Within DFT-PBEsol, Hf11 Ru1 [Immm] is found to have a cell volume V (24 atoms) of 495.6 Å³ and a volume per atom of 20.65 Å³.

Within DFT-PBE, Au2 Co1 In1 Sb1 [P3m1] is found to have a cell volume V of 107.5 Å³ and a number of atoms in the cell of 5.

CoMnVS4 [Imma] was studied in MACE-MPA-0 (machine-learned potential), where its cell volume V (28 atoms) equals 456.3 Å³.

Ag2 Ge1 Hg1 O4 [Ama2] was studied in MACE-MPA-0 (machine-learned potential), where its cell volume V (Z = 4) equals 515.5 Å³ and its volume per atom equals 16.11 Å³.